DFT results

With PET-OMat-S (machine-learned potential), we obtain for Au4B (space group #166) (-1.6% biaxial strain parallel to (0001)) a strain energy of 3.666 meV atom⁻¹ and a mean biaxial stress (tension positive) of -2.013 GPa.
With PET-MAD-S 1.6 (machine-learned potential), we obtain for Mo3Al2C (space group P4132) (+1.6% uniaxial strain along [111], other dimensions held) a strain energy of 4.130 meV atom⁻¹ and a uniaxial tensile stress (negative in compression) of 6.133 GPa.
Calculations on In4GaSb5 (space group Imm2) (+1.2% biaxial strain in the (001) plane) with PET-OMAD-S (machine-learned potential) yield a strain energy of 1.623 meV atom⁻¹ and a mean biaxial stress (tension positive) of 0.652 GPa.
Calculations on BC2V6 (space group #148) (+1% biaxial strain parallel to (0001)) with SevenNet-0 (machine-learned potential) yield a strain energy of 1.496 meV atom⁻¹ and a mean biaxial stress (tension positive) of 2.151 GPa.
Calculations on HfTiN2S (space group I4mm) (-1% biaxial strain in the (001) plane) with LDA yield a strain energy of 2.476 meV atom⁻¹ and a mean biaxial stress (tension positive) of -2.240 GPa.
With PBEsol, we obtain for CdHg4SeTe4 (space group #160) (+1.5% biaxial strain parallel to (11-20)) a strain energy of 3.003 meV atom⁻¹ and a mean biaxial stress (tension positive) of 0.975 GPa.
Calculations on Ba2MgF6 (space group #139) ([001]–[100] shear strain: +0.75%) with PET-OMat-S+D3(BJ) (machine-learned potential) yield a strain energy of 0.093 meV atom⁻¹ and a stress in shear of 0.261 GPa.
With MACE-MPA-0 (machine-learned potential), we obtain for CuGaCl4 (space group #82) (+2% biaxial strain parallel to (001)) (remark: doubtful: it relaxed to a cell whose proportions differ from the given one's by over 8%) a strain energy of 0.453 meV atom⁻¹ and a mean biaxial stress (tension positive) of 0.116 GPa.